Computed values

ordered Mn₂Ga₀.₅Al₂.₅ (C2/m, #12) by r2SCAN → Mn 3d partial density of states at the Fermi level per eV per Mn atom 0.62, Ga 4s partial density of states at the Fermi level per eV per Ga atom 0.026, Ga 4p partial density of states at the Fermi level per eV per Ga atom 0.21, Al 3p partial density of states at the Fermi level per eV per Al atom 0.21
ordered Zr₀.₅Ti₀.₅Si₂ (C2/m, #12) by PET-OMAD-S (machine-learned potential) → formation energy per atom -0.47 eV atom⁻¹
SrB₂S₃O₁₃ (Pnma, #62) by r2SCAN → V_zz at the Sr nucleus 0.97 ×10²¹ V/m², η_Q(Sr) 0.38, abs(C_Q) for Sr 7.13 MHz, highest Sr NQR frequency 1.17 MHz, V_zz at the B nucleus -0.70 ×10²¹ V/m², η_Q(B) 0.31
Mg₃Ga₁₂Al (P4/mmm, #123) by r2SCAN (remark: metallic, and in good metals electrons carry most of the heat) → Pugh ratio (K/G) 3.93, longitudinal sound velocity v_L 3.83 km s⁻¹, speed of sound (transverse waves) 1.67 km s⁻¹, average speed of sound 1.88 km s⁻¹, Debye temperature (Θ_D) 215 K, theoretical minimum κ_L 0.59 W/mK
Sc₆P₂TeSe₃ (C2/m, #12) by r2SCAN → shear modulus 53.9 GPa, Young's modulus 133 GPa, transverse contraction ratio 0.23, mass density 4.64 g/cm3, incompressibility K 83.5 GPa, universal anisotropy 0.34
ZnSc₆S₅ (C2/m, #12) by r2SCAN → real part of the dielectric function at 633 nm -6.2, ε_2 at 633 nm 12
C6H9N3OS (P21/c) by r2SCAN+rVV10 → electron band mass 3.90 m_0
Mg₂SnBi (P4/mmm, #123) by r2SCAN+rVV10 → V_zz at the Mg nucleus 0.20 ×10²¹ V/m², η_Q(Mg) 0.33, abs(C_Q) for Mg 0.941 MHz, highest Mg NQR frequency 0.276 MHz, V_zz at the Sn nucleus -9.10 ×10²¹ V/m², η_Q(Sn) 0.00
TiSi3O8 (P2/m) by HSE06+BSE → ground-state direct-exciton binding energy 0.527 eV
Al₃PAs₂ (P3m1, #156), at a pressure of 1.5 GPa by PET-OMAD-S (machine-learned potential) → cell volume per atom 21.6 Å³ per atom
Ti₆Ga₂C (Fm-3m, #225) by r2SCAN → reflectance dip wavelength 560 nm, reflectance at the dip minimum 48 %
ilmenite-type LiNbO₃ by HSE06+BSE → ground-state direct-exciton binding energy 0.995 eV, lowest bright exciton energy 4.509 eV, refractive index at 589 nm including excitonic effects 2.219 [measured: LiNbO3 (R3c): refractive index 2.3 (at 515 nm)]